Calculated properties

compound; symmetry; system; functional; energy relative to the unstrained cell [meV/atom]; uniaxial stress, positive in tension [GPa]
Br2Li4O; I4/mmm, tetragonal; +2.25% axial strain in the [110] direction; DFT (r2SCAN); 1.515; 1.422